{"compound": "InN3Y4", "space_group": "P63/mmc, hexagonal", "method": "r²SCAN", "interband imaginary permittivity ε″ at 0.5 eV": 11, "interband imaginary permittivity ε″ at 0.75 eV": 9.2, "interband imaginary permittivity ε″ at 1 eV": 17, "interband imaginary permittivity ε″ at 1.25 eV": 23, "interband imaginary permittivity ε″ at 1.5 eV": 12, "interband imaginary permittivity ε″ at 2 eV": 6.2}
{"compound": "AlSc2Zn2", "space_group": "Immm, orthorhombic", "method": "r²SCAN", "interband imaginary permittivity ε″ at 0.5 eV": 64, "interband imaginary permittivity ε″ at 0.75 eV": 58, "interband imaginary permittivity ε″ at 1 eV": 38, "interband imaginary permittivity ε″ at 1.25 eV": 25, "interband imaginary permittivity ε″ at 1.5 eV": 19, "interband imaginary permittivity ε″ at 2 eV": 12}
{"compound": "AgAu2Sn4", "space_group": "C2/m, monoclinic", "method": "r²SCAN", "interband imaginary permittivity ε″ at 3 eV": 9.1, "interband imaginary permittivity ε″ at 5 eV": 3.6}
{"compound": "Cu2Si2AsP3", "space_group": "C2", "method": "r²SCAN", "interband imaginary permittivity ε″ at 0.5 eV": 47, "interband imaginary permittivity ε″ at 0.75 eV": 20, "interband imaginary permittivity ε″ at 1 eV": 10, "interband imaginary permittivity ε″ at 1.25 eV": 8.8, "interband imaginary permittivity ε″ at 1.5 eV": 8.6, "interband imaginary permittivity ε″ at 2 eV": 2.7}